Calculated properties

1. trigonal GdMg$_3$Mo$_6$O$_{15}$N in P3m1: r²SCAN+U volume of the conventional unit cell 301.6 Å³, number of atoms in the cell 26
2. Hf$_2$InC MAX phase: revTPSS unit cell volume 138.2 Å³, number of formula units Z 2
3. Sc2InGa3N6 in P31m: PET-OMat-S (machine-learned potential) unit cell volume (12 atoms) 161.5 Å³
4. NaYO2 in P63/mmc: BLYP unit cell volume (Z = 2) 118.5 Å³
5. Co2Be2B in P-3m1: PBEsol unit cell volume 45.35 Å³, number of atoms in the cell 5
6. rhombohedral Sc$_4$IrNi$_2$ in R-3m: r²SCAN unit cell volume (hexagonal axes, 21 atoms) 374.2 Å³
7. InSn2I5 in I4/mcm: r²SCAN unit cell volume 1243 Å³, number of atoms in the cell 32
8. YNiSb in F-43m: PBEsol cell volume 246.1 Å³, number of formula units Z 4
9. tetragonal Rh$_3$Ni$_5$ in I-4m2: PBEsol unit-cell volume 186.8 Å³, number of atoms in the cell 16, volume per atom 11.67 Å³
10. orthorhombic TlInAsBr in Fmmm: PET-MAD-S 1.6 (machine-learned potential) cell volume 950.2 Å³, number of atoms in the cell 32
11. tetragonal Cd$_4$BeS$_5$ in I-4m2: CAM-B3LYP cell volume 461.2 Å³, number of formula units Z 2
12. B19 NbPt: PBEsol volume of the unit cell 63.63 Å³, number of formula units Z 2, volume per atom 15.91 Å³